Calculated properties

antifluorite dipotassium oxide, temperature: 300, mass of: O, mass: 45.2 by Boltzmann equation in r²SCAN, with O's mass set to 45.2 -> relative coherence contribution to the lattice thermal conductivity at 300 K (BTE, r2SCAN, one element's mass changed) 10.88 %, four-phonon contribution to the total scattering rate of heat-carrying phonons at 300 K with one element's mass modified (BTE, r2SCAN) 17.0 %, phonon mean free path at 50% cumulative lattice thermal conductivity at 300 K (BTE, r2SCAN, one element's mass changed) 5.4 nm, BTE-calculated LTC along the a axis at 300 K using r2SCAN with one element assigned a different mass 2.65 W/(m K), phonon thermal conductivity along the b axis at T = 300 K from r²SCAN Boltzmann transport calculations with the mass of one atomic species modified 2.65 W/(m K), c-axis lattice thermal conductivity at 300 K from the Boltzmann transport equation in r2SCAN with the atomic mass of one element altered 2.65 W/(m K)
Al₂BeSiN₄ (I4̄2m), temperature: 300, grain: 20, mass of: Be, mass: 24.3 by Boltzmann equation in r²SCAN, with Be's mass set to 24.3 -> relative coherence contribution to the lattice thermal conductivity at 300 K (BTE, r2SCAN, one element's mass changed) 0.40 %, four-phonon contribution to the total scattering rate of heat-carrying phonons at 300 K with one element's mass modified (BTE, r2SCAN) 3.5 %, phonon mean free path at 50% cumulative lattice thermal conductivity at 300 K (BTE, r2SCAN, one element's mass changed) 97.9 nm, BTE-calculated LTC along the a axis at 300 K using r2SCAN with one element assigned a different mass 72.40 W/(m K), phonon thermal conductivity along the b axis at T = 300 K from r²SCAN Boltzmann transport calculations with the mass of one atomic species modified 72.40 W/(m K), c-axis lattice thermal conductivity at 300 K from the Boltzmann transport equation in r2SCAN with the atomic mass of one element altered 74.53 W/(m K)
HfZnN₂ (P3m1), temperature: 300, mass of: Hf, mass: 91.2 by Boltzmann equation in r²SCAN, with Hf's mass set to 91.2 -> relative coherence contribution to the lattice thermal conductivity at 300 K (BTE, r2SCAN, one element's mass changed) 2.45 %, four-phonon contribution to the total scattering rate of heat-carrying phonons at 300 K with one element's mass modified (BTE, r2SCAN) 9.8 %, phonon mean free path at 50% cumulative lattice thermal conductivity at 300 K (BTE, r2SCAN, one element's mass changed) 24.8 nm, BTE-calculated LTC along the a axis at 300 K using r2SCAN with one element assigned a different mass 9.83 W/(m K), phonon thermal conductivity along the b axis at T = 300 K from r²SCAN Boltzmann transport calculations with the mass of one atomic species modified 9.83 W/(m K), c-axis lattice thermal conductivity at 300 K from the Boltzmann transport equation in r2SCAN with the atomic mass of one element altered 7.90 W/(m K)
BeKH₃ (P6₃/mmc), temperature: 300, mass of: Be, mass: 24.3 by Boltzmann equation in r²SCAN, with Be's mass set to 24.3 -> relative coherence contribution to the lattice thermal conductivity at 300 K (BTE, r2SCAN, one element's mass changed) 4.00 %, four-phonon contribution to the total scattering rate of heat-carrying phonons at 300 K with one element's mass modified (BTE, r2SCAN) 25.0 %, phonon mean free path at 50% cumulative lattice thermal conductivity at 300 K (BTE, r2SCAN, one element's mass changed) 9.4 nm, BTE-calculated LTC along the a axis at 300 K using r2SCAN with one element assigned a different mass 4.16 W/(m K), phonon thermal conductivity along the b axis at T = 300 K from r²SCAN Boltzmann transport calculations with the mass of one atomic species modified 4.16 W/(m K), c-axis lattice thermal conductivity at 300 K from the Boltzmann transport equation in r2SCAN with the atomic mass of one element altered 15.72 W/(m K)